monoclinic KTl3(SeO3)2 (#12) / r²SCAN + spin-orbit coupling / valence-band spin splitting Δ_v 0.00 meV / VB spin-splitting coefficient α 0.00 eV Å / conduction-band spin splitting 0.00 meV / k-linear conduction-band spin-splitting coefficient 0.00 eV Å
thortveitite-type Sc2Ge2O7 (C2/m), Ge on Sc's site / DD-RSH-CAM (remark: The perfect crystal gains by a distortion that a defect or a carrier set off in another calculation, so it is probably unstable at 0 K, and these numbers are for the undistorted form) / E(1−/1+) - E_VBM 5.23 eV / E_CBM - E(1−/1+) 2.81 eV
hexagonal BaAgAs (#194), interstitial H atom (H_i), optimal growth conditions for forming the defect / r²SCAN+rVV10 with HSE06 band edges / formation energy with the Fermi level at midgap 0.86 eV
tetragonal CsSrBi (#129) / r²SCAN+rVV10 / energy above the ground-state hull 0.0 meV atom⁻¹ / E_coh per atom 2.66 eV/atom / ρ 4.84 g/cm³ / formation enthalpy with spin-orbit coupling -0.893 eV/atom
rhombohedral Bi6TeO12 (#148), Fe substituting for Te (Fe_Te) / r²SCAN+rVV10 with HSE06 band edges (remark: further charges may be stable) / no. of unpaired e⁻ (charge -5) 5
Ti4SnC2Bi (P-6m2) / DFT (r2SCAN) / enthalpy of formation -0.69 eV/atom
Mg4AuHg (Pmc21) / DFT (r2SCAN) / ρ 6.90 g/cm³ / energy relative to competing phases 3 meV atom⁻¹ / E_coh per atom 2.16 eV/atom / total density of states (TDOS) at E_F 0.27 per eV per atom
tetragonal TlSb4F13 (#82) / DFT (r2SCAN) / energy separation between the two highest valence bands 0.17 eV
hexagonal Sc4SnC2Se (#187) / DFT (r2SCAN) / cell volume per atom 17.4 Å³ per atom
hexagonal Mg3CoPd2Sn3 (#189) / DFT (r2SCAN) / average partial charge on magnesium by Bader partitioning 1.60 e / average partial charge on cobalt by Bader partitioning -0.75 e / average partial charge on palladium by Bader partitioning -1.51 e / average partial charge on tin by Bader partitioning -0.34 e
hexagonal Ba3ZnTiWO9 (#186) / DFT (r2SCAN) / static dielectric constant 24.4
Ca24Mg7CdO32 (Fmmm) / r²SCAN0 / ρ 3.60 g/cm³ / energy relative to competing phases 82 meV atom⁻¹
monoclinic Mg8CoSn2 (#12) / DFT (r2SCAN) / calculated E_gap 0.00 eV
trigonal AlAsSiS (#156), (0001) plane strained biaxially by +1% / HSE06+D3 / E_onset (α = 10 μm⁻¹) 3.257 eV / power reflection coefficient at 589 nm 22.80 % / RI at 589 nm 2.828 / k at 589 nm 0.000 / RI at 193 nm 2.332 / k at 193 nm 1.914
cubic BaRaCaWO6 (#216) / r²SCAN+D3(BJ) / static dielectric constant 26.7
D0a TaNi3(010)/cubic Li2S(111) stack / r²SCAN+rVV10 (remark: this method failed a lab check: work of separation) / work of separation 1.31 J/m2
orthorhombic V5Pd (#65) / DFT (r2SCAN) / d ln M/d ln V 9.23 / bulk modulus (K) 163 GPa
CeSn (Pm-3m) / DFT-PBEsol (remark: doubtful) / density of states within about 0.2 eV of the Fermi energy 3.849 states/eV per atom / energy relative to the I41/amd phase 72.40 meV atom⁻¹
orthorhombic C3H7NO2Se (#19) / HSE06+D3(BJ) (remark: doubtful) / directionally averaged hole effective mass (harmonic mean) 6.789 m0
HoMoB4 (Pbam), Mo vacancy / r²SCAN with HSE06 band edges (remark: further charges may be stable; 4f levels left out) / E(2−/1−) - E_VBM 0.10 eV / E_CBM - E(2−/1−) 0.41 eV
rhombohedral K3Ho3NpS8 (#166) / r²SCAN+rVV10 / electron mass m* in the basal (ab) plane 2.9 m0
hexagonal Laves phase MgIr2 / DFT (r2SCAN) / real part of the dielectric function at 633 nm -0.46 / optical dielectric constant (imaginary part, 633 nm) 32
LaSmNBr3 (C2/m) / r²SCAN+rVV10 (remark: 4f levels left out) / calculated direct gap E_g^dir 2.66 eV
rhombohedral ordered Ga0.75Al0.25P0.625Sb0.375 (#160) / hybrid DFT (HSE06) / calculated maximum gap around the Fermi energy 0.421 eV / calculated highest occupied to lowest unoccupied eigenvalue gap 0.421 eV
hexagonal diamond elemental tin (#194), (0001) plane strained biaxially by -0.5% / DFT (r2SCAN) / lattice parameter a 4.607 Å / cell parameter along the c axis 7.642 Å / ρ 5.614 g/cm³ / average nearest-neighbor distance 2.831 Å / shortest bond length from Sn to its first coordination sphere 2.831 Å / distance from tin to the furthest atom in its first coordination sphere 2.851 Å; vs measured: unstrained Sn (β (white), I41/amd): density = 7.31 g/cm³ (293 K)
cubic Mg6SnPbNF (#216) / hybrid DFT (HSE06) / cell volume per atom 17.6 Å³ per atom
rhombohedral Ag2Zn3 (#166) / DFT (r2SCAN) / calculated E_gap 0.00 eV
triclinic C16H8Cl2N6NiO4 (#2) / hybrid DFT (HSE06) / calculated electronic band gap of a single layer 1.82 eV
monoclinic ordered In0.2Ga0.4Al0.4Sb (#8) / evGW@r²SCAN / calculated E_gap 1.29 eV
hexagonal Ba3Cr2MoO9 (#194) / r²SCAN+U / valence-band separation E_v1 − E_v2 within the VBM spin channel 0.00 eV
hexagonal Tb3Mn2C6 (#176) / DFT (r2SCAN) / 5d orbital population per Tb atom (occupied states) 2.0 / occupied Tb 5d band centre relative to E_F -3.85 eV / 3d orbital population per Mn atom (occupied states) 5.7 / occupied Mn 3d band centre relative to E_F -2.70 eV / 2p orbital population per C atom (occupied states) 3.2 / occupied C 2p band centre relative to E_F -5.27 eV
tetragonal ordered Rb1.5K0.5S (#115), evaluated at temperature T = 300 K / r²SCAN+rVV10 / lattice contribution to the thermal conductivity 2.0 W/mK / lattice contribution to thermal conductivity in the isotopically pure limit 2.0 W/mK / κ_ph with boundary scattering for 100 nm grains 1.4 W/mK / phonon thermal diffusivity D_ph 1.8 mm²/s / volumetric heat capacity at constant volume 1.09 MJ/(m³ K) / heat-capacity-weighted anharmonic linewidth-to-frequency ratio in percent 4.1